ScGa2B3N6 (Cm) | PET-MAD-S 1.6 (machine-learned potential) | cell volume 214.9 Å³ | number of atoms in the cell 24
Y4GeO8 (Pnma) | r2SCAN meta-GGA | conventional cell volume 702.5 Å³ | number of formula units Z 4
La2Au6Al (P-3m1) | optB88-vdW | unit cell volume 195.8 Å³ | number of atoms in the cell 9
PbCdZnSe3 (P3m1) | AM05 | volume of the unit cell 176.0 Å³ | number of formula units Z 1 | volume per atom 29.34 Å³
Ba3Sc2Cu6Ga2O5 (Pmm2) | r2SCAN meta-GGA | unit cell volume (Z = 1) 295.7 Å³ | volume per atom 16.43 Å³
Y2AlAg (Fm-3m) | r2SCAN+SOC | cell volume V (16 atoms) 385.4 Å³
ZrNi2Hg3 (P6/mmm) | vdW-DF2 | cell volume 127.4 Å³ | number of formula units Z 1
Na3LiGe2O6 (P21) | r2SCAN meta-GGA | volume of the unit cell 312.2 Å³ | number of formula units Z 2
TaVN2 (Imm2) | DFT (PBE) | volume of the unit cell (Z = 2) 79.37 Å³
Ti2FeCoAl8 (I4/mmm) | r2SCAN meta-GGA | conventional cell volume (24 atoms) 342.7 Å³
ZnCdO4 (P21/c) | WC | unit cell volume (12 atoms) 131.7 Å³
BaZn (R-3m) | BEEF-vdW | volume of the unit cell (hexagonal axes, 12 atoms) 490.9 Å³
HfNbMn3Fe (P63mc) | r2SCAN meta-GGA | cell volume V (Z = 2) 172.1 Å³ | volume per atom 14.34 Å³
IrPd3Si4 (P4mm) | SevenNet-l3i5 (machine-learned potential) | unit-cell volume (Z = 1) 116.1 Å³
KMg4Sb3 (P4/mmm) | HSE06 hybrid DFT | cell volume V (8 atoms) 245.6 Å³ | volume per atom 30.70 Å³
In2Al4N5P (P3m1) | MACE-MPA-0 (machine-learned potential) | unit-cell volume 163.5 Å³ | number of atoms in the cell 12
Sr2CoAg (P4/mmm) | DFT (PBEsol) | volume of the conventional unit cell 101.1 Å³ | number of formula units Z 1
AgCuS (silver copper sulfide) (Cmcm) | PET-OMat-S (machine-learned potential) | unit-cell volume 227.0 Å³ | number of formula units Z 4
Ge2AsPSe2 (P-1) | MACE-MPA-0+D3(BJ) (machine-learned potential) | cell volume V (Z = 2) 282.0 Å³
Mn2NiSn (F-43m) | r2SCAN meta-GGA | volume of the conventional unit cell (Z = 4) 237.3 Å³
Y2MnNiO6 (P-6m2) | DFT (PBEsol) | volume of the conventional unit cell 120.0 Å³ | number of atoms in the cell 10
NiRu3Si8 (Pm-3m) | DFT (PBEsol) | volume of the conventional unit cell 172.2 Å³ | number of atoms in the cell 12
LaRuSiO5 (P212121) | r2SCAN meta-GGA | unit cell volume (Z = 4) 388.5 Å³
Pb2CdSnTe4 (R-3m) | DFT-LDA | conventional cell volume (hexagonal axes, 24 atoms) 730.9 Å³ | volume per atom 30.45 Å³